Simulation summary

Crystal & Theory & Remark & Cahill-Pohl minimum thermal conductivity at 300 K [W/(m K)] & Cahill-Pohl minimum thermal conductivity at high temperature [W/(m K)] & Longitudinal speed of sound [km/s] & Transverse speed of sound [km/s] \\
\hline
amorphous Si50H40N10 at 1.798 g/cm³ & r²SCAN+rVV10 & a learned potential made the glass; the alloy has partly unmixed & 0.99 & 1.1 & 5.55 & 3.27 \\